the lutetium cobalt germanide LuCoGe [P$\bar{6}$2m] was studied in r²SCAN, where its modulus of rigidity equals 73 GPa and its E equals 178 GPa. Within r²SCAN, the lanthanum copper germanide La$_2$Cu$_2$Ge [C2/m] is found to have a modulus of rigidity of 24.1 GPa, an E of 63.5 GPa, a transverse contraction ratio of 0.32, a crystal density of 6.72 g/cm3, an incompressibility K of 55.4 GPa and a universal anisotropy factor A$_U$ of 0.48. type-II clathrate germanium was studied in r²SCAN, where its modulus of rigidity equals 43.3 GPa, its E equals 105 GPa, its transverse contraction ratio equals 0.22, its crystal density equals 4.63 g/cm3, its incompressibility K equals 62.1 GPa and its universal anisotropy factor A$_U$ equals 0.00. As measured, Ge (cubic, Fd-3m) has a Young's modulus of 130.3 GPa (298 K). As measured, Ge (diamond cubic, Fd-3m) has a shear modulus of 52 GPa (300 K, square root of c44(c11-c12)/2 from single-crystal constants) and a Poisson's ratio of 0.278 (125 to 375 K). As measured, Ge (diamond, Fd-3m) has a bulk modulus of 77.2 GPa (298 K). As measured, Ge (phase not stated) has a density of 5.33 g/cm³ (77 K). Within r²SCAN, the zirconium iron cobalt phosphide ZrFeCoP$_2$ [I$\bar{4}$m2] is found to have a modulus of rigidity of 103 GPa, an E of 263 GPa, a transverse contraction ratio of 0.27, a crystal density of 6.95 g/cm3, an incompressibility K of 192 GPa and a universal anisotropy factor A$_U$ of 0.13. Li$_8$Sb$_2$Te [I4/mmm] was studied in r²SCAN, where its modulus of rigidity equals 25 GPa and its E equals 59 GPa. BaSrMg$_4$BiAs$_3$ [C2/m] was studied in r²SCAN, where its modulus of rigidity equals 33 GPa and its E equals 80 GPa. intermetallic Sc$_2$IrGa$_3$ [P6$_3$/mmc] was studied in r²SCAN, where its modulus of rigidity equals 90.9 GPa, its E equals 222 GPa, its transverse contraction ratio equals 0.22, its crystal density equals 8.20 g/cm3, its incompressibility K equals 132 GPa and its universal anisotropy factor A$_U$ equals 0.20. intermetallic Ca$_3$Pt$_2$Au [Cmmm] was studied in r²SCAN, where its modulus of rigidity equals 31.0 GPa, its E equals 81.1 GPa, its transverse contraction ratio equals 0.31, its crystal density equals 9.01 g/cm3, its incompressibility K equals 69.6 GPa and its universal anisotropy factor A$_U$ equals 0.06. intermetallic Pd$_5$Au [C2/m] was studied in r²SCAN, where its modulus of rigidity equals 48.6 GPa, its E equals 134 GPa, its transverse contraction ratio equals 0.37, its crystal density equals 13.1 g/cm3, its incompressibility K equals 178 GPa and its universal anisotropy factor A$_U$ equals 1.0. (ClF2)(AsF6) [C2/c] was studied in r²SCAN+rVV10, where its modulus of rigidity equals 6.6 GPa, its E equals 17.3 GPa, its transverse contraction ratio equals 0.30, its crystal density equals 3.15 g/cm3, its incompressibility K equals 14.3 GPa and its universal anisotropy factor A$_U$ equals 3.0. As measured, (ClF2)(AsF6) (monoclinic) has a density of 2.874 g/cm³ (single crystal, X-ray density, single-crystal X-ray diffraction). Ni$_4$GeSi$_3$ [Pm] was studied in r²SCAN, where its modulus of rigidity equals 86 GPa and its E equals 221 GPa. Within r²SCAN+rVV10, InAl3Sb4 [P-43m] is found to have a modulus of rigidity of 29 GPa and an E of 74 GPa.